First-principles data

strontium titanium oxide Sr2Ti6O13 [C2/m] by DFT-r2SCAN => total magnetic moment 0.00 μB per formula unit